DFT results

formula	space group	case	functional	HSE06 differential Raman cross section per unit volume of the most intense peak between 150 and 450 cm⁻¹ [10⁻⁹ per cm and steradian]	HSE06-calculated total Raman efficiency S_tot in the 150–450 cm⁻¹ window without LO lines [10⁻⁹ per cm and steradian]	fraction of the full spectrum's integrated Raman intensity due to the strongest line from 150 to 450 cm⁻¹, calculated with HSE06 [%]	highest Γ-point phonon frequency without LO–TO splitting (HSE06) [cm-1]
Br₅Na₂Sb	P1̄, #2	window: 150 450	HSE06+D3	4967.3	9661.2	41	257